Crystal & Space group & Theory & Remark & Result \\
\hline
IrSbSe & Pca21 & HSE06+SOC & - & thermoelectric power of the undoped crystal parallel to the a axis at 900 K -29 μV K⁻¹; Seebeck tensor component S_bb at 900 K without doping 118 μV K⁻¹; intrinsic c-axis thermopower at 900 K 49 μV K⁻¹ \\
Ag3Sc3TiS8 & R-3m & HSE06+SOC & - & thermoelectric power of the undoped crystal parallel to the a axis at 900 K 489 μV K⁻¹; intrinsic c-axis thermopower at 900 K 870 μV K⁻¹ \\
Hf3N4 & C2/m & r²SCAN+SOC & The undoped crystal's own electrons and holes change the coefficient by 10 μV/K or more up to 10¹⁸ per cm³ at 900 K, and the second set's often at heavier doping and lower temperature too. Those values hang on the gap, and on giving electrons and holes the same relaxation time. r2SCAN usually makes a gap too narrow. HSE06 gives these bands a gap of 1.88 eV & thermoelectric power of the undoped crystal at 900 K -143 μV K⁻¹ \\
ordered Mg0.25Hg0.5Cd0.25Te & No. 121 & r²SCAN+SOC & The undoped crystal's own electrons and holes change the coefficient by 10 μV/K or more up to 10¹⁸ per cm³ at 600 K and up to 10¹⁹ at 900 K, and the second set's often at heavier doping and lower temperature too. Those values, of which some even have their sign reversed, hang on the gap, and on giving electrons and holes the same relaxation time. r2SCAN usually makes a gap too narrow. HSE06 gives these bands a gap of 0.85 eV & thermoelectric power of the undoped crystal parallel to the a axis at room temperature -668 μV K⁻¹; thermoelectric power of the undoped crystal parallel to the a axis at 600 K -322 μV K⁻¹; thermoelectric power of the undoped crystal parallel to the a axis at 900 K -212 μV K⁻¹; intrinsic c-axis thermopower at room temperature -650 μV K⁻¹; intrinsic c-axis thermopower at 600 K -311 μV K⁻¹; intrinsic c-axis thermopower at 900 K -204 μV K⁻¹ \\
Rh2TeO6 & P42/mnm & HSE06+SOC & - & thermoelectric power of the undoped crystal parallel to the a axis at 900 K -712 μV K⁻¹; intrinsic c-axis thermopower at 900 K -328 μV K⁻¹ \\
YAgOTe & No. 129 & r²SCAN+SOC & - & thermoelectric power of the undoped crystal parallel to the a axis at 900 K 566 μV K⁻¹; intrinsic c-axis thermopower at 900 K -890 μV K⁻¹ \\
CuIn2PS2 & No. 119 & HSE06+SOC & - & thermoelectric power of the undoped crystal parallel to the a axis at 600 K -550 μV K⁻¹; thermoelectric power of the undoped crystal parallel to the a axis at 900 K -357 μV K⁻¹; intrinsic c-axis thermopower at 600 K -622 μV K⁻¹; intrinsic c-axis thermopower at 900 K -429 μV K⁻¹ \\
Bi2O2(SO3) & No. 1 & r²SCAN+SOC & - & thermoelectric power of the undoped crystal at 900 K -45 μV K⁻¹ \\
Zn4O3S & No. 121 & r²SCAN+SOC & - & thermoelectric power of the undoped crystal at 900 K -543 μV K⁻¹ \\
Nb3S5 & No. 1 & r²SCAN+SOC & The undoped crystal's own electrons and holes change the coefficient by 10 μV/K or more up to 10²⁰ per cm³ at 300 K, up to 10²⁰ at 600 K and up to 10²⁰ at 900 K, and the second set's often at heavier doping and lower temperature too. Those values hang on the overlap, and on giving electrons and holes the same relaxation time. r2SCAN can close a real gap. HSE06 gives these bands no gap & undoped Seebeck coefficient along the third-best conducting direction at room temperature -40 μV K⁻¹; undoped Seebeck coefficient along the third-best conducting direction at 600 K 35 μV K⁻¹; undoped Seebeck coefficient along the third-best conducting direction at 900 K 53 μV K⁻¹ \\
Bi3AsSe3 & No. 11 & HSE06+SOC & - & thermoelectric power of the undoped crystal at room temperature -22 μV K⁻¹; thermoelectric power of the undoped crystal at 600 K -29 μV K⁻¹; thermoelectric power of the undoped crystal at 900 K -50 μV K⁻¹ \\
Ag2HgGeTe2S2 & Fmm2 & HSE06+SOC & - & intrinsic c-axis thermopower at room temperature -724 μV K⁻¹; intrinsic c-axis thermopower at 600 K -391 μV K⁻¹; intrinsic c-axis thermopower at 900 K -291 μV K⁻¹ \\